Calculated properties

compound; system; functional; theoretical minimum direct band gap [eV]
BiSbTe3; sheet; HSE06@PBE; 1.337